formula  space group  system  theory  d_max from Pd to its first coordination shell [Å]  mean lateral strain ε_lat [%]
PdPt4  C2/m, no. 12  -1% uniaxial strain along [010]  r2SCAN  2.798  0.392